First-principles data

Al₂Se₃ (P3m1), T/K = 300; r2SCAN+rVV10; median group velocity of heat-carrying phonons along the direction of lowest thermal conductivity: 1.8 km/s; median lifetime of the phonons responsible for heat conduction along the hardest heat-flow direction: 100 ps
InSSb (C2/m), T/K = 300; r2SCAN+rVV10; median group velocity of heat-carrying phonons along the direction of lowest thermal conductivity: 0.78 km/s; median lifetime of the phonons responsible for heat conduction along the hardest heat-flow direction: 27 ps
Ba₂Cu₆O₁₃Sr₂Y₂ (Fmm2), T/K = 300; DFT-r2SCAN; median group velocity v_g of the heat carriers in the direction of maximum thermal conductivity: 2.0 km/s; median τ_ph (heat carriers, highest-κ direction): 2.2 ps
N₆SrZr₄ (Cmcm), T/K = 600; DFT-r2SCAN; median group velocity of heat-carrying phonons along the direction of lowest thermal conductivity: 3.4 km/s; median lifetime of the phonons responsible for heat conduction along the hardest heat-flow direction: 11 ps
AgF₆Ge (P1̄), T/K = 300; DFT-r2SCAN; median group velocity v_g of the heat carriers in the direction of maximum thermal conductivity: 1.9 km/s; median τ_ph (heat carriers, highest-κ direction): 4.7 ps
LaFeAsO (P4/nmm), at 300 K; DFT-r2SCAN; median group velocity v_g of the heat carriers in the direction of maximum thermal conductivity: 1.9 km/s; median τ_ph (heat carriers, highest-κ direction): 16 ps
CrSbSe₄ (C2/m), T/K = 300; r2SCAN+rVV10; median group velocity v_g of the heat carriers in the direction of maximum thermal conductivity: 2.1 km/s; median τ_ph (heat carriers, highest-κ direction): 23 ps
Al₅As₂PSe₃ (Pmm2), T/K = 300; DFT-r2SCAN; median group velocity of heat-carrying phonons along the direction of lowest thermal conductivity: 1.9 km/s; median lifetime of the phonons responsible for heat conduction along the hardest heat-flow direction: 69 ps